Task: estimate the vdW-DF-C09 result for the Ca-Ti-Nb-Ir compound CaTiNbIr2 (I-4m2).
Answer: volume of the conventional unit cell 196.2 Å³ and number of formula units Z 2

Q: What does HSE06 give for WLaBaLiO6 (C2/c)?
A: The volume of the conventional unit cell (40 atoms) is 518.8 Å³ and the volume per atom is 12.97 Å³.

Task: estimate the PBE result for TiVO4 (titanium vanadium oxide) (Cmmm).
Answer: volume of the conventional unit cell (12 atoms) 124.6 Å³ and volume per atom 10.38 Å³

Q: What does HSE06 give for ZnIn2TiO6 (zinc indium titanium oxide) (Ibca)?
A: The volume of the conventional unit cell (80 atoms) is 945.6 Å³ and the volume per atom is 11.82 Å³.

Q: What does OFR2 give for HgPb3Se2Te2 (R3m)?
A: The volume of the conventional unit cell (hexagonal axes, 24 atoms) is 708.5 Å³.

Q: What does rev-vdW-DF2 give for 1T-niobium(IV) sulfide?
A: The volume of the conventional unit cell (Z = 1) is 56.70 Å³.

Task: estimate the vdW-DF-cx result for barium zirconium oxide (Imma).
Answer: volume of the conventional unit cell 296.5 Å³, number of formula units Z 4 and volume per atom 14.83 Å³

Q: What does HSE06 give for TiNbGe2As2 (P4mm)?
A: The volume of the conventional unit cell is 99.16 Å³, the number of atoms in the cell is 6 and the volume per atom is 16.53 Å³.

Task: estimate the PBEsol result for CuPt-type Ga2AsSb.
Answer: volume of the conventional unit cell (hexagonal axes) 307.4 Å³, number of formula units Z 3 and volume per atom 25.62 Å³

Q: What does r2SCAN give for SrSn2Se3 (Immm)?
A: The volume of the conventional unit cell is 345.1 Å³ and the number of formula units Z is 2.

Task: estimate the HSE06+D3 result for In7Mg8SbSe16S4 (P3m1).
Answer: volume of the conventional unit cell (Z = 1) 864.0 Å³ and volume per atom 24.00 Å³

Task: estimate the r2SCAN result for Sn6Te2Se3 (C2).
Answer: volume of the conventional unit cell 646.0 Å³, number of atoms in the cell 22 and volume per atom 29.36 Å³